{"compound": "trigonal Zr3HfSTe7", "space_group": "No. 156", "system": "biaxial ε∥ = -0.8%, (0001) plane", "method": "HSE06+D3(BJ)", "theoretical band gap [eV]": 0.0}
{"compound": "Rh3PtAl4", "space_group": "Pmmm", "method": "HSE06", "theoretical band gap [eV]": 0.0}
{"compound": "In24NbV7O56", "space_group": "Fmm2", "method": "HSE06", "theoretical band gap [eV]": 2.9}
{"compound": "Ca2Co3O8", "space_group": "P2/c", "method": "r²SCAN+U", "theoretical band gap [eV]": 1.4}
{"compound": "CaLaZn", "space_group": "Cm", "method": "HISS+SOC", "theoretical band gap [eV]": 0.0}
{"compound": "tetragonal Zn4Pd3Ir", "space_group": "No. 123", "method": "HSE06", "theoretical band gap [eV]": 0.0}
{"compound": "YNiC2", "space_group": "Amm2", "method": "GGA-PBEsol", "theoretical band gap [eV]": 0.0}
{"compound": "NdGaO3", "space_group": "Pnma", "experiment": "band gap = 3.8 eV (single crystal)", "method": "B3LYP", "remark": "4f levels left out", "theoretical band gap [eV]": 5.5}